the study of a defect in HSE06 (with r2SCAN's lattice and size correction) predicts that Zr substituting for Lu in lutetium tungsten oxide (Lu6WO12) (R-3) has a donor ionisation energy E_C − E_D calculated with HSE06 of 1.02 eV and a HSE06 ionization energy of the deepest defect level, measured from the nearer band edge of 1.02 eV. the study of a defect in HSE06 (with r2SCAN's lattice and size correction) gives Tl on Ca's site in Ca3Si2O7 (P21/c) a donor ionisation energy E_C − E_D calculated with HSE06 of 3.65 eV, a defect acceptor ionization energy E_A − E_V calculated with HSE06 of 2.54 eV and a HSE06 ionization energy of the deepest defect level, measured from the nearer band edge of 2.54 eV.